TaCo₃ (space group No. 139) by PBEsol → unit cell volume 93.99 Å³, number of formula units Z 2